First-principles data

We ran DFT-HSE06 on NiAs-type MgSe and found that its highest zone-centre vibrational wavenumber from HSE06, excluding the LO shift is 373 cm-1, its band strength A of the most intense infrared absorption with the HSE06 hybrid functional is 591 km/mol per formula unit, its total IR intensity per unit volume (HSE06) is 22.00 km/mol per Å³, its fraction of the total IR intensity in the strongest line (HSE06) is 65 % and its strongest IR-active phonon frequency from the HSE06 hybrid functional is 207 cm-1.